DFT results

| Compound | Symmetry | Theory | Remark | Result |
|---|---|---|---|---|
| Co3Rh4In intermetallic | Im-3m | r²SCAN | - | net magnetic moment 9.75 μB/formula unit |
| TiCo8 intermetallic | I4/mmm | r²SCAN | doubtful | total spin moment 12.17 μB per formula unit |
| C14 HfMn2 | P63/mmc | MS2 | - | total spin moment per formula unit 0.58 μB |
| In2CrF4 | I4/mmm | r2SCAN+U | - | net moment 3.88 μB/formula unit |
| Ba3Hg(PF6)8 | Amm2 | r²SCAN | - | magnetic moment per formula unit 0.00 μB |
| CoTi | Pm-3m | GGA-PBE | doubtful | magnetic moment 0.86 μB/formula unit |
| RuFeNi4 | Pmmm | r²SCAN | another spin order may be lower | total spin moment per formula unit 5.14 μB |
| iron platinum oxide Fe2PtO5 | C2/c | r2SCAN+U | - | M_tot per f.u. 0.00 μ_B |
| Bi2Se3 | C2/m | r2SCAN+rVV10 | - | magnetic moment 0.00 μB/formula unit |
| scandium niobium oxide Sc2NbO5 | Cmcm | r²SCAN | the magnetic order is undecided | net magnetic moment 0.00 μB/formula unit |
| LaNiBe3 intermetallic | I4mm | GGA-PBE | - | magnetic moment 0.00 μB per formula unit |
| NaCo3O6 | Cm | r2SCAN+rVV10 | - | total magnetic moment per formula unit 0.00 μB |
| KRe3O2N4 | Amm2 | r²SCAN | - | M_tot per f.u. 0.00 μ_B |
| rubidium manganese chromium chloride Rb6Mn2CrCl12 | I4/mmm | r2SCAN+U+rVV10 | - | net magnetisation 14.00 μB per formula unit |
| calcium titanium oxide Ca4Ti4O11 | P1 | r²SCAN | - | total magnetic moment per formula unit 1.98 μB |
| Ti2CS | P63/mmc | GGA-PBE | - | total magnetic moment 0.00 μB per formula unit |
| Co4Ge3Sb6Se3 | R-3 | r²SCAN | - | net moment 0.00 μB/formula unit |
| SnGeF4 | Cmce | r2SCAN+rVV10 | - | magnetic moment 0.00 μB/formula unit |
| Fe2Co intermetallic | P-3m1 | vdW-DF2 | - | magnetic moment per formula unit 6.82 μB |
| Zn2FeV3O11 | P-1 | r2SCAN+U | - | total spin moment per formula unit 0.00 μB |
| Y6Ni2Hg intermetallic | Immm | r²SCAN | - | magnetic moment per formula unit 0.00 μB |
| SnSeS | P-3m1 | r2SCAN+rVV10 | - | magnetic moment 0.00 μB/formula unit |
| zirconium vanadium telluride ZrVTe4 | P2/m | TM | - | net magnetisation 1.37 μB per formula unit |
| Bi2O3 | P31 | r²SCAN | - | magnetic moment 0.00 μB per formula unit |